With HSE06 + spin-orbit coupling, we obtain for holes in KPb2Br5 in I4/mcm a Seebeck coefficient at 600 K (doping 1e+18 per cm³) of 766 μV/K, a Seebeck coefficient at 600 K (doping 1e+19 per cm³) of 568 μV/K, a Seebeck coefficient at 600 K (doping 1e+20 per cm³) of 370 μV/K and a Seebeck coefficient at 600 K (doping 1e+21 per cm³) of 171 μV/K.

With r²SCAN + spin-orbit coupling, we obtain for electrons in Pb4SeBr6 in Imm2 a Seebeck coefficient at 600 K (doping 1e+18 per cm³) of -568 μV/K, a Seebeck coefficient at 600 K (doping 1e+19 per cm³) of -372 μV/K and a Seebeck coefficient at 600 K (doping 1e+21 per cm³) of -56 μV/K.

With r²SCAN + spin-orbit coupling, we obtain for electron transport in Na$_{3}$POS$_{3}$ in Cmc2$_{1}$ a Seebeck coefficient at 600 K (doping 1e+18 per cm³) of -561 μV/K, a Seebeck coefficient at 600 K (doping 1e+19 per cm³) of -365 μV/K, a Seebeck coefficient at 600 K (doping 1e+20 per cm³) of -187 μV/K and a Seebeck coefficient at 600 K (doping 1e+21 per cm³) of -85 μV/K.

With r²SCAN + spin-orbit coupling, we obtain for hole carriers in PrP$_{5}$ in P2$_{1}$/m (remark: The undoped crystal's own electrons and holes change the coefficient by 10 μV/K or more up to 10¹⁸ per cm³ at 300 K, up to 10²⁰ at 600 K and up to 10²⁰ at 900 K, and the second set's often at heavier doping and lower temperature too. Those values, of which some even have their sign reversed, hang on the gap, and on giving electrons and holes the same relaxation time. r2SCAN usually makes a gap too narrow. In the DFT code and without spin-orbit coupling, HSE06 gives these bands a gap of 0.53 eV) a Seebeck coefficient at 600 K (doping 1e+18 per cm³) of -36 μV/K, a Seebeck coefficient at 600 K (doping 1e+19 per cm³) of 71 μV/K, a Seebeck coefficient at 600 K (doping 1e+20 per cm³) of 199 μV/K and a Seebeck coefficient at 600 K (doping 1e+21 per cm³) of 86 μV/K.

Calculations on hole carriers in C$_{6}$H$_{3}$CsN$_{2}$O$_{6}$ in P$\bar{1}$ with r²SCAN + spin-orbit coupling (remark: The holes are so heavy that they may hop rather than move in bands, which the calculation assumes) yield a Seebeck coefficient at 600 K (doping 1e+18 per cm³) of 728 μV/K, a Seebeck coefficient at 600 K (doping 1e+19 per cm³) of 529 μV/K, a Seebeck coefficient at 600 K (doping 1e+20 per cm³) of 330 μV/K and a Seebeck coefficient at 600 K (doping 1e+21 per cm³) of 126 μV/K.

With r²SCAN + spin-orbit coupling, we obtain for hole carriers in RbBF$_{4}$ in Pnma (remark: The holes are so heavy that they may hop rather than move in bands, which the calculation assumes) a Seebeck coefficient at 600 K (doping 1e+18 per cm³) of 948 μV/K, a Seebeck coefficient at 600 K (doping 1e+19 per cm³) of 750 μV/K, a Seebeck coefficient at 600 K (doping 1e+20 per cm³) of 551 μV/K and a Seebeck coefficient at 600 K (doping 1e+21 per cm³) of 353 μV/K.

Calculations on hole carriers in ordered Mg$_{0.25}$Zn$_{0.75}$Te in I$\bar{4}$2m with r²SCAN + spin-orbit coupling yield a Seebeck coefficient at 600 K (doping 1e+18 per cm³) of 573 μV/K, a Seebeck coefficient at 600 K (doping 1e+19 per cm³) of 376 μV/K, a Seebeck coefficient at 600 K (doping 1e+20 per cm³) of 190 μV/K and a Seebeck coefficient at 600 K (doping 1e+21 per cm³) of 66 μV/K.

With r²SCAN + spin-orbit coupling, we obtain for electron transport in Rb$_{2}$GeSe$_{3}$ in C2/m a Seebeck coefficient at 600 K (doping 1e+18 per cm³) of -606 μV/K, a Seebeck coefficient at 600 K (doping 1e+19 per cm³) of -409 μV/K, a Seebeck coefficient at 600 K (doping 1e+20 per cm³) of -220 μV/K and a Seebeck coefficient at 600 K (doping 1e+21 per cm³) of -68 μV/K.

With HSE06 + spin-orbit coupling, we obtain for holes in orthorhombic MgSiN2 in Pna21 a Seebeck coefficient at 600 K (doping 1e+18 per cm³) of 734 μV/K, a Seebeck coefficient at 600 K (doping 1e+19 per cm³) of 536 μV/K, a Seebeck coefficient at 600 K (doping 1e+20 per cm³) of 339 μV/K and a Seebeck coefficient at 600 K (doping 1e+21 per cm³) of 157 μV/K.

Calculations on electron transport in Bi$_{4}$PbTe$_{7}$ in P$\bar{3}$m1 with r²SCAN + spin-orbit coupling (remark: The undoped crystal's own electrons and holes change the coefficient by 10 μV/K or more up to 10¹⁹ per cm³ at 300 K, up to 10¹⁹ at 600 K and up to 10²⁰ at 900 K, and the second set's often at heavier doping and lower temperature too. Those values, of which some even have their sign reversed, hang on the gap, and on giving electrons and holes the same relaxation time. r2SCAN usually makes a gap too narrow. HSE06 gives these bands a gap of 0.07 eV) yield a Seebeck coefficient at 600 K (doping 1e+20 per cm³) of -91 μV/K.

Calculations on hole carriers in BeHgS$_{2}$ in Pna2$_{1}$ with HSE06 + spin-orbit coupling yield a Seebeck coefficient at 600 K (doping 1e+18 per cm³) of 652 μV/K, a Seebeck coefficient at 600 K (doping 1e+19 per cm³) of 455 μV/K, a Seebeck coefficient at 600 K (doping 1e+20 per cm³) of 265 μV/K and a Seebeck coefficient at 600 K (doping 1e+21 per cm³) of 115 μV/K.

With HSE06 + spin-orbit coupling, we obtain for hole carriers in Ir$_{2}$CaB$_{2}$ in Fddd a Seebeck coefficient at 600 K (doping 1e+18 per cm³) of 13 μV/K, a Seebeck coefficient at 600 K (doping 1e+19 per cm³) of 13 μV/K, a Seebeck coefficient at 600 K (doping 1e+20 per cm³) of 14 μV/K and a Seebeck coefficient at 600 K (doping 1e+21 per cm³) of 26 μV/K.

Calculations on electron transport in ZnSr$_{2}$SbP in Cmc2$_{1}$ with r²SCAN + spin-orbit coupling (remark: The undoped crystal's own electrons and holes change the coefficient by 10 μV/K or more up to 10¹⁹ per cm³ at 600 K and up to 10¹⁹ at 900 K, and the second set's often at heavier doping and lower temperature too. Those values, of which some even have their sign reversed, hang on the gap, and on giving electrons and holes the same relaxation time. r2SCAN usually makes a gap too narrow. HSE06 gives these bands a gap of 0.62 eV) yield a Seebeck coefficient at 600 K (doping 1e+18 per cm³) of -36 μV/K, a Seebeck coefficient at 600 K (doping 1e+19 per cm³) of -340 μV/K, a Seebeck coefficient at 600 K (doping 1e+20 per cm³) of -171 μV/K and a Seebeck coefficient at 600 K (doping 1e+21 per cm³) of -35 μV/K.

Calculations on hole carriers in SrBa$_{2}$F$_{6}$ in Immm with r²SCAN + spin-orbit coupling (remark: The holes are so heavy that they may hop rather than move in bands, which the calculation assumes) yield a Seebeck coefficient at 600 K (doping 1e+18 per cm³) of 875 μV/K, a Seebeck coefficient at 600 K (doping 1e+19 per cm³) of 677 μV/K, a Seebeck coefficient at 600 K (doping 1e+20 per cm³) of 479 μV/K and a Seebeck coefficient at 600 K (doping 1e+21 per cm³) of 281 μV/K.

With r²SCAN + spin-orbit coupling, we obtain for hole carriers in CdAg$_{2}$GeTe$_{2}$Se$_{2}$ in C2 (remark: The undoped crystal's own electrons and holes change the coefficient by 10 μV/K or more up to 10¹⁹ per cm³ at 600 K and up to 10²⁰ at 900 K, and the second set's often at heavier doping and lower temperature too. Those values, of which some even have their sign reversed, hang on the gap, and on giving electrons and holes the same relaxation time. r2SCAN usually makes a gap too narrow. HSE06 gives these bands a gap of 0.67 eV) a Seebeck coefficient at 600 K (doping 1e+18 per cm³) of -64 μV/K, a Seebeck coefficient at 600 K (doping 1e+19 per cm³) of 358 μV/K, a Seebeck coefficient at 600 K (doping 1e+20 per cm³) of 234 μV/K and a Seebeck coefficient at 600 K (doping 1e+21 per cm³) of 107 μV/K.

With r²SCAN + spin-orbit coupling, we obtain for hole carriers in Ag$_{2}$As$_{3}$ in C2/m (remark: The undoped crystal's own electrons and holes change the coefficient by 10 μV/K or more up to 10¹⁹ per cm³ at 600 K and up to 10²⁰ at 900 K, and the second set's often at heavier doping and lower temperature too. Those values, of which some even have their sign reversed, hang on the gap, and on giving electrons and holes the same relaxation time. r2SCAN usually makes a gap too narrow. HSE06 gives these bands a gap of 0.75 eV) a Seebeck coefficient at 600 K (doping 1e+18 per cm³) of -75 μV/K, a Seebeck coefficient at 600 K (doping 1e+19 per cm³) of 390 μV/K, a Seebeck coefficient at 600 K (doping 1e+20 per cm³) of 284 μV/K and a Seebeck coefficient at 600 K (doping 1e+21 per cm³) of 102 μV/K.